DFT results

formula  symmetry  theory  remark  net magnetic moment [μB per formula unit]
LaCeO2  P-4m2  DFT-r2SCAN  -  2.90
TaVB2  Amm2  DFT-r2SCAN  -  0.00
cubic perovskite BaSiO3  -  r²SCAN+rVV10  -  0.00
YHf2Cu2  I4/mmm  DFT-r2SCAN  -  0.00
ZrVS3Te  P3m1  r²SCAN+rVV10+SOC  another spin order may be lower  1.16
Cu3Au-type PtNi3  -  DFT-PBEsol  -  2.35
InAsSe  Pnma  vdW-DF-cx  -  0.00
HfN  R-3m  DFT-r2SCAN  -  0.00
Rb2Co(H2P2O7)2·2H2O  P-1  r²SCAN+U  -  3.00
orthorhombic MnFeP  Pnma  DFT-r2SCAN  -  4.0
UPdAs2  P4/nmm  PBEsol+U+SOC  another spin order may be lower  0.96
InGaS3  Cc  DFT-r2SCAN  -  0.00
Mg3Se4O10Cl2  C2/m  r²SCAN+U  -  0.00
FeZnO2  C2/m  DFT (LDA)  not the ground state  0.00
WFe3Ni12  P4/mmm  DFT-r2SCAN  the magnetic order is undecided  0.00
Ni5Sn  Cmmm  DFT-r2SCAN  -  1.96
FeCoNi4  Pm  DFT-HSE06  another spin order may be lower  7.76
La2CoSb4  P-4m2  DFT-r2SCAN  -  0.00
SiS2  Pna2_1  DFT-r2SCAN  -  0.00
Hf3TeSe2S3  Cc  r²SCAN+rVV10  -  0.00
LaAc2GaN3  P2_1  DFT-PBEsol  -  0.00
SrSnSe2  Pmm2  r²SCAN+rVV10  -  0.00
AlSbO4  Cmmm  DFT-r2SCAN  -  0.00
rhombohedral perovskite PrAlO3  -  r²SCAN+rVV10  4f moments left out  0.00
Fr2CdPbPo4  C2  r²SCAN+rVV10  -  0.00
Rb3Mo2O8  C2/m  r²SCAN+U  the magnetic order is undecided  1.00
CrWCo10  Cm  DFT-r2SCAN  doubtful; another spin order may be lower  12.60
LiSr2Nb5O10  Cmc21  DFT-r2SCAN  -  0.00
VMo2S3Se3  P3m1  TASK  doubtful; another spin order may be lower  1.14
Ni2Cu5Sn4Sb4  Cm  DFT-r2SCAN  -  0.00
VRuNiAu  Pmmm  DFT (LDA)  -  0.15
Ag4Cr5V3Se16  P2/m  r²SCAN+rVV10  -  18.05